DFT results

TaPd (P4/nmm), -1.5% biaxial strain in the (001) plane by PET-OMat-S (machine-learned potential) -> frequency of the lowest Γ-point optical mode (negative values denote imaginary frequencies) 123.6 cm-1
SrCu2SiSe4 (I222), holes by r2SCAN with spin–orbit coupling (remark: The undoped crystal's own electrons and holes change the coefficient by 10 μV/K or more up to 10¹⁸ per cm³ at 900 K, and the second set's often at heavier doping and lower temperature too. Those values hang on the gap, and on giving electrons and holes the same relaxation time. r2SCAN usually makes a gap too narrow. HSE06 gives these bands a gap of 1.31 eV) -> Seebeck coefficient (1e+18 cm⁻³ doping, 300 K) 389 μV/K, Seebeck coefficient (1e+19 cm⁻³ doping, 300 K) 200 μV/K, Seebeck coefficient (1e+20 cm⁻³ doping, 300 K) 64 μV/K
Y-Pt-In-Al compound Y2Pt4InAl (P-3m1) by r2SCAN meta-GGA -> DOS at the Fermi level (SOC included) 0.52 per eV per atom
LaGaSe2 (lanthanum gallium selenide) (Pm) by r2SCAN+rVV10 -> stiffness matrix element C44 42.9 GPa, stiffness matrix element C55 36.7 GPa, stiffness matrix element C66 54.0 GPa, stiffness matrix element C15 -5.1 GPa, stiffness matrix element C25 -1.8 GPa, stiffness matrix element C35 -6.5 GPa
La6Sn2C (lanthanum tin carbide) (Fm-3m) by r2SCAN meta-GGA -> stiffness matrix element C11 60.7 GPa, stiffness matrix element C12 33.6 GPa, stiffness matrix element C44 29.1 GPa
Au3SbS3 (R3c) by r2SCAN meta-GGA -> Pugh's ratio B/G 2.24, longitudinal elastic wave velocity (v_l) 2.46 km/s, transverse speed of sound 1.30 km/s, average speed of sound 1.46 km/s, θ_D 153 K, glass limit of κ_lat 0.35 W m⁻¹ K⁻¹
Ba8In2P (barium indium phosphide) (C2/m) by r2SCAN meta-GGA -> EFG tensor eigenvalue V_zz for In 12.8 ×10²¹ V/m², asymmetry parameter of the electric field gradient at In 0.27, unsigned quadrupole coupling constant (QCC) of In 239 MHz, highest zero-field quadrupole resonance frequency of the In nuclei 39.6 MHz, EFG tensor eigenvalue V_zz for P -0.60 ×10²¹ V/m², asymmetry parameter of the electric field gradient at P 0.93
hexagonal antiperovskite Ba3SbN (P63/mmc), O on Sb's site, in the growth that favours it most by r2SCAN+rVV10 with HSE06 band edges (remark: further charges may be stable) -> formation energy E_f of the defect with charge +1 for a Fermi level at the top of the valence band 1.37 eV, formation energy E_f of the defect with charge 0 for a Fermi level at the top of the valence band 2.04 eV
Ca6ScCr(BO3)6 (R-3) by HSE06 hybrid DFT -> average volume per atom 11.0 Å³ per atom
Ti-Au-Sn compound TiAuSn (P6_3mc) by r2SCAN meta-GGA -> 3d-projected local density of states at the Fermi level per eV per titanium atom 0.67, 5d-projected local density of states at the Fermi level per eV per gold atom 0.046, 5s-projected local density of states at the Fermi level per eV per tin atom 0.010, 5p-projected local density of states at the Fermi level per eV per tin atom 0.073
La2PdPt4Al3 (P-4m2) by r2SCAN meta-GGA -> wavelength at the reflectance minimum 500 nm, dip reflectance 43 %
KLuMo2O8 (potassium lutetium molybdenum oxide) (Pbcn) by r2SCAN meta-GGA -> K 3p electron count per atom (filled states) 6.0, band center ε_3p − E_VBM of occupied K states -10.90 eV, Lu 5d electron count per atom (filled states) 1.1, band center ε_5d − E_VBM of occupied Lu states -3.05 eV, Lu 4f electron count per atom (filled states) 14, band center ε_4f − E_VBM of occupied Lu states -1.70 eV